Simulation summary

Y2O2Se [P-3m1], temperature: 300, mass of: Se, mass: 32.1 by Boltzmann equation in r2SCAN, with Se's mass set to 32.1 -> average lattice thermal conductivity at 300 K (BTE, r2SCAN) with the atomic mass of one element changed 14.16 W/mK, lattice thermal conductivity along the most conductive direction at 300 K (BTE, r2SCAN, atomic mass of one element changed) 15.51 W/mK, minimum over directions of the lattice thermal conductivity κ<sub>l</sub> at 300 K from r2SCAN Boltzmann transport with mass substitution on one element 11.46 W/mK, ratio of κ<sub>ph</sub> along the most conductive direction to that along the least conductive at 300 K with one element assigned a different mass (Boltzmann transport, r²SCAN meta-GGA) 1.35, isotopically pure average lattice thermal conductivity at 300 K (r2SCAN, BTE, one element's mass changed) 14.28 W/mK, average frequency-normalised phonon broadening at 300 K from Boltzmann transport in r2SCAN with a modified mass for one element 1.17 %
Cu2GaAlS4 [I-42m] by r²SCAN -> G-modulus 38.1 GPa, E-modulus 100 GPa, Poisson's ratio ν 0.31, calculated density 3.96 g cm⁻³, bulk modulus 88.3 GPa, universal anisotropy 0.85
orthorhombic Ba<sub>5</sub>Sb<sub>4</sub>(201) deposited on cubic ScAuSn(110), coincidence cell 2 by r2SCAN+rVV10 -> ideal work of separation (W<sub>sep</sub>) 1.50 J/m^2, closest atomic contact across the interface 2.79 Å, interface dipole potential step ΔV -1.67 eV
V<sub>4</sub>CrSi<sub>3</sub> (vanadium chromium silicide) [I4/mcm] by r²SCAN -> maximum sphere-projected spin moment 1.68 μ_B
Lu<sub>3</sub>C<sub>2</sub>H [Immm] by r²SCAN -> PDOS(E<sub>F</sub>) of lutetium 5d orbitals per eV per atom of Lu 0.037, PDOS(E<sub>F</sub>) of lutetium 4f orbitals per eV per atom of Lu 0.001, PDOS(E<sub>F</sub>) of carbon 2p orbitals per eV per atom of C 0.031, PDOS(E<sub>F</sub>) of hydrogen 1s orbitals per eV per atom of H 0.00
CsGa2P5O16 [Pc] by r²SCAN -> G-modulus 39.1 GPa, E-modulus 96.9 GPa, Poisson's ratio ν 0.24, calculated density 3.47 g cm⁻³, bulk modulus 60.1 GPa, universal anisotropy 0.19
Cs<sub>3</sub>H<sub>2</sub>F [Immm], (001) in-plane biaxial strain of +0.75% by PBEsol (remark: without LO-TO splitting) -> ω<sub>max</sub>(Γ) 611 1/cm
CsMgPS4 [P21/m] by r2SCAN+rVV10 -> number of electrons in occupied 5p states per Cs atom 6.0, occupied Cs 5p band center relative to the valence band maximum -7.75 eV, number of electrons in occupied 3p states per P atom 2.8, number of electrons in occupied 3p states per S atom 4.8, occupied S 3p band center relative to the valence band maximum -2.18 eV